Computed values

Pd8SbP2 [C2/m] by r2SCAN => smallest interatomic separation 2.342 Å